Calculated properties

YNi4In (space group F-43m), (100) surface, outermost layer 2 Ni, subsurface In by DFT (r2SCAN) → WF 4.4 eV